Simulation summary

W₃ZrS₄Se₄ (P3m1) by PBE+D3(BJ) => unit-cell volume 233.8 Å³, number of atoms in the cell 12, volume per atom 19.48 Å³